At the PBE0 level, GeO$_8$ThZr$_2$ (Cm, monoclinic) shows a DFT-PBE0 energy gap E$_g$ of 6.48 eV.

At the r2SCAN meta-GGA level, LuS$_3$Y (Cmcm, orthorhombic) shows a conduction-band effective mass of 0.56 m₀.

According to r2SCAN+rVV10, Ba2Rh3Bi4 (Fmmm) has a 5p orbital population per Ba atom (occupied states) of 6.0, a mean energy of the filled barium 5p states measured from the Fermi level of -13.98 eV, a 4d orbital population per Rh atom (occupied states) of 8.5, a mean energy of the filled rhodium 4d states measured from the Fermi level of -2.31 eV, a 6s orbital population per Bi atom (occupied states) of 1.8 and a mean energy of the filled bismuth 6s states measured from the Fermi level of -11.15 eV.

According to r2SCAN + SOC, Pt2FeGe (Fmmm) has a magnetocrystalline anisotropy coefficient of 5.51 MJ/m³ and a MCA energy of 2.0 meV per magnetic atom.

According to r2SCAN meta-GGA, BaH$_3$N$_3$NaO$_6$P$_3$ (C2/m, monoclinic) has a strongest infrared line wavenumber of 1209 cm-1, an integrated intensity of the strongest infrared absorption band of 1648 km/mol, a total IR intensity of 10310 km/mol and a highest LO frequency of the IR-active modes of 3453 cm-1.

At the r2SCAN+rVV10 level, a-Ti$_{0.89}$Ta$_{0.11}$O$_{2.06}$ (remark: a learned potential made the glass) shows a mass per unit volume of 4.49 g/cm3.

According to DFT (PBEsol), Pb (Fm-3m) has a bulk elastic modulus of 48 GPa. As measured, Pb (Fm-3m) has a bulk modulus of 43 GPa (fcc).

According to SevenNet-l3i5+D3(BJ) (machine-learned potential), a sheet of ZrS2 (R-3m) (4 layers) has a cleavage energy E$_{cl}$ of 0.40 J m-2.